Calculated properties

| compound | theory | vertical distance between the layers' facing surface atoms [angstrom] |
|---|---|---|
| double-layer Mg3Si2O5(OH)4 | r²SCAN+rVV10 | 2.11 |
| double-layer V2NiSe4 | r²SCAN+rVV10 | 3.04 |